Calculated properties

compound; space group; theory; mean atomic volume [A^3/atom]
CoPtGeSi; Pmc21; PET-OMat-S (machine-learned potential); 14